DFT results

Within r²SCAN+rVV10, a film of In (110) (I4/mmm) on Mo5Si3 (110) (I4/mcm) is found to have a work of separation (WoS) of 2.40 J/m², a minimum atom–atom distance between film and substrate of 2.83 Å and a contact potential difference Φ(In) − Φ(Mo5Si3) of -0.38 eV.
Within r²SCAN+rVV10, a film of MoS2 (0001) (R3m) on ZnO (0001)A (P63mc) is found to have a work of separation (WoS) of 0.606 J/m², a minimum atom–atom distance between film and substrate of 2.60 Å and a dipole-induced potential shift at the interface of -0.198 eV.
CoAl (110) deposited on MoSi2 (101) (molybdenum disilicide type) was studied in r²SCAN+rVV10, where its interfacial cleavage energy equals 4.11 J/m², its metal–substrate work of adhesion W_a (not exceeding 2σ_metal) equals 4.11 J/m², its Young–Dupré contact angle equals 57 degrees and its separation between the metal and substrate slabs equals 1.79 Å.
Within r²SCAN+rVV10, Fd-3m Fe3O4(111) on P63/mmc AgCoO2(0001) (remark: this method failed a lab check: work of separation) is found to have a work of separation (WoS) of 1.63 J/m².
Within r²SCAN+rVV10, a film of PbTiO3 (110) (Pm-3m) on BaMg2P2 (0001) (P-3m1) is found to have a work of separation (WoS) of 1.19 J/m², a minimum atom–atom distance between film and substrate of 1.94 Å and a dipole-induced potential shift at the interface of -0.0954 eV.
Within r²SCAN+rVV10, a film of TaRuSb (110) (F-43m) on AlP (110) (F-43m) is found to have a work of separation (WoS) of 1.72 J/m², a minimum atom–atom distance between film and substrate of 2.40 Å and a dipole-induced potential shift at the interface of -0.689 eV.
Within r²SCAN+rVV10, Cr (110) deposited on Ta-terminated TaN (0001) (tungsten carbide structure) is found to have an interfacial cleavage energy of 5.14 J/m², a metal–substrate work of adhesion W_a (not exceeding 2σ_metal) of 5.14 J/m², a Young–Dupré contact angle of 50 degrees and a separation between the metal and substrate slabs of 2.41 Å.
V(110) on Y2SiO5(001) (X2 oxyorthosilicate structure) was studied in r²SCAN+rVV10 (remark: this method failed a lab check: a work of adhesion's change between two substrates), where its interfacial cleavage energy equals 1.64 J/m², its metal–substrate work of adhesion W_a (not exceeding 2σ_metal) equals 1.64 J/m² and its Young–Dupré contact angle equals 116 degrees.
Within r²SCAN+rVV10, a film of Hf3Al3C5 (0001) (P63/mmc) on Cr3C (010) (Pnma) is found to have a work of separation (WoS) of 4.01 J/m², a minimum atom–atom distance between film and substrate of 2.01 Å and a contact potential difference Φ(Hf3Al3C5) − Φ(Cr3C) of -1.98 eV.
Within r²SCAN+rVV10, a film of Cu3TaSe4 (110) (P-43m) on K2Te (110) (Fm-3m) is found to have a work of separation (WoS) of 0.972 J/m², a minimum atom–atom distance between film and substrate of 2.47 Å and a dipole-induced potential shift at the interface of 0.672 eV.
Within r²SCAN+rVV10, Fm-3m MgSe(100) on Pm-3m Mg3NF3(100) is found to have a work of separation (WoS) of 0.47 J/m², a minimum atom–atom distance between film and substrate of 2.13 Å and a dipole-induced potential shift at the interface of 0.70 eV.
Within r²SCAN+rVV10, a film of Mg2SiO4 (101) (Pnma) on Pb2ZrTiO6 (110) (I4mm) [perovskite (100)] is found to have a work of separation (WoS) of 2.30 J/m², a minimum atom–atom distance between film and substrate of 1.95 Å and a dipole-induced potential shift at the interface of -0.92 eV.
Fd-3m Si(111) on P63/m Si3N4(0001) was studied in r²SCAN+rVV10, where its work of separation (WoS) equals 2.95 J/m² and its minimum atom–atom distance between film and substrate equals 1.84 Å.
Ibam Ti6Ge5(010) on P2/c InTaO4(110) was studied in r²SCAN+rVV10 (remark: this method failed a lab check: work of separation), where its work of separation (WoS) equals 2.29 J/m².
a film of Cr (110) (Im-3m) on Si2N2O (110) (Cmc21) was studied in r²SCAN+rVV10 (remark: this method failed a lab check: work of separation), where its work of separation (WoS) equals 2.49 J/m².
Within r²SCAN+rVV10, R-3m Sr3P2O8(0001) on R-3c AlF3(0001) is found to have a work of separation (WoS) of 0.29 J/m², a minimum atom–atom distance between film and substrate of 2.58 Å and a dipole-induced potential shift at the interface of -0.35 eV.
Within r²SCAN+rVV10, Ag (111) deposited on Ti-terminated Ti3SiC2 (0001) (312 MAX type) is found to have an interfacial cleavage energy of 3.22 J/m², a metal–substrate work of adhesion W_a (not exceeding 2σ_metal) of 2.48 J/m², a Young–Dupré contact angle of 0 degrees and a separation between the metal and substrate slabs of 2.43 Å.
Within r²SCAN+rVV10, a film of BP (110) (F-43m) on ZnTe (110) (F-43m) is found to have a work of separation (WoS) of 0.72 J/m², a minimum atom–atom distance between film and substrate of 2.33 Å and a dipole-induced potential shift at the interface of 0.82 eV.
Within r²SCAN+rVV10, a film of AlF3 (01-12) (R-3c) on HgCdTe2 (100) (P-4m2) [zincblende (110)] is found to have a work of separation (WoS) of 0.308 J/m², a minimum atom–atom distance between film and substrate of 2.36 Å and a dipole-induced potential shift at the interface of 1.03 eV.
Within r²SCAN+rVV10, a film of NbO (100) (Pm-3m) on Au (111) (Fm-3m), fit 2 is found to have a work of separation (WoS) of 3.16 J/m², a minimum atom–atom distance between film and substrate of 2.71 Å and a contact potential difference Φ(NbO) − Φ(Au) of -2.13 eV.
Within r²SCAN+rVV10, a film of La2O2S (01-11) (P-3m1) on RbDyS2 (10-11) (R-3m) is found to have a work of separation (WoS) of 0.93 J/m², a minimum atom–atom distance between film and substrate of 2.24 Å and a dipole-induced potential shift at the interface of 0.48 eV.
Within r²SCAN+rVV10, a film of Ba3SnO (111) (Pm-3m) on BaO2H2 (001) (P21/c) (remark: this method failed a lab check: work of separation) is found to have a work of separation (WoS) of 1.04 J/m².
Within r²SCAN+rVV10, I4/mcm Zr2Si(211) on P63cm YInO3(11-20) (remark: this method failed a lab check: work of separation) is found to have a work of separation (WoS) of 2.34 J/m².
Within r²SCAN+rVV10, a film of GeSb2Te4 (0001) (R-3m) on ZrS3 (001) (P21/m) is found to have a work of separation (WoS) of 0.307 J/m², a minimum atom–atom distance between film and substrate of 3.74 Å and a dipole-induced potential shift at the interface of -0.295 eV.
a film of Xe (111) (Fm-3m) on Ca2SnO4 (010) (Pbam) was studied in r²SCAN+rVV10, where its work of separation (WoS) equals 0.220 J/m², its minimum atom–atom distance between film and substrate equals 3.35 Å and its dipole-induced potential shift at the interface equals -0.0803 eV.
Within r²SCAN+rVV10, a film of Au2O3 (100) (Fdd2) on Zn2SnO4 (001) (Imma) [spinel (100)] is found to have a work of separation (WoS) of 1.45 J/m², a minimum atom–atom distance between film and substrate of 1.97 Å and a dipole-induced potential shift at the interface of 0.362 eV.
Zn (0001) deposited on SnO2 (101) (rutile type) was studied in r²SCAN+rVV10 (remark: this method failed its lab check), where its interfacial cleavage energy equals 1.12 J/m², its metal–substrate work of adhesion W_a (not exceeding 2σ_metal) equals 1.12 J/m² and its Young–Dupré contact angle equals 21 degrees.
Within r²SCAN+rVV10, a film of Ni3C (10-14) (R-3c) on RuAl (100) (Pm-3m) is found to have a work of separation (WoS) of 4.85 J/m², a minimum atom–atom distance between film and substrate of 1.97 Å and a contact potential difference Φ(Ni3C) − Φ(RuAl) of 0.260 eV.
Within r²SCAN+rVV10, a film of ZrSiSe (001) (P4/nmm) on MgGeO3 (110) (C2/c) (remark: this method failed a lab check: work of separation) is found to have a work of separation (WoS) of 0.37 J/m².
Within r²SCAN+rVV10, a film of ScAlN2 (110) (Pmc21) [wurtzite (10-10)] on SrY2O4 (001) (Pnma), fit 2 is found to have a work of separation (WoS) of 1.83 J/m², a minimum atom–atom distance between film and substrate of 1.80 Å and a dipole-induced potential shift at the interface of -0.119 eV.
Within r²SCAN+rVV10, P63/mmc PtSn(10-10) on R-3c AlF3(11-20) (remark: this method failed a lab check: work of separation) is found to have a work of separation (WoS) of 0.18 J/m².
W (110) deposited on WO2 (111) (tugarinovite type) was studied in r²SCAN+rVV10, where its interfacial cleavage energy equals 2.68 J/m², its metal–substrate work of adhesion W_a (not exceeding 2σ_metal) equals 2.68 J/m², its Young–Dupré contact angle equals 108 degrees and its separation between the metal and substrate slabs equals 1.58 Å.